DFT (r2SCAN) predicts that hydroboracite (CaMgB6O8(OH)6·3H2O) has an electron occupation of the 1s subshell per hydrogen atom of 0.4, a centroid of the occupied H 1s PDOS (E_VBM = 0) of -6.46 eV, an electron occupation of the 2p subshell per boron atom of 1.1, a centroid of the occupied B 2p PDOS (E_VBM = 0) of -5.07 eV, an electron occupation of the 2p subshell per oxygen atom of 5.0 and a centroid of the occupied O 2p PDOS (E_VBM = 0) of -3.16 eV.
DFT (r2SCAN) gives marcasite-type iron diselenide in #58 a pressure dependence ∂νi/∂P of the highest-frequency vibration of 4.2 cm-1/GPa, a Grüneisen parameter of the highest-frequency mode of 1.63, a minimum mode Grüneisen parameter for frequencies at or above 50 cm-1 of 0.6 and a bulk modulus B of 125 GPa. In the lab, FeSe2 (Pnnm) shows a bulk modulus of 114.1 GPa (marcasite, single crystal, 298 K, third-order Birch-Murnaghan fit, K0' fixed at 4.6, single-crystal X-ray diffraction).